Within r²SCAN, Zr₃NpBa₄O₁₂ in Im3̄m, No. 229 is found to have a ΔE_hull of 21 meV per atom, a crystal binding energy relative to isolated atoms of 6.72 eV/atom, a density of 6.71 g/cm³ and a formation energy per atom including spin-orbit coupling of -3.536 eV/atom.